Computed values

Within r2SCAN, ZnTi2O [Cmcm, no. 63] is found to have a magnetic moment of 0.00 μB/formula unit. K3LuI6 [C2] was studied in r²SCAN+rVV10, where its magnetic moment equals 0.00 μB/formula unit. Within r2SCAN, Tc2NdKO6 [R32, no. 155] (remark: 4f moments left out) is found to have a magnetic moment of 0.00 μB/formula unit. Within r2SCAN, NbGd2O5 [Cm, no. 8] is found to have a magnetic moment of 0.00 μB/formula unit.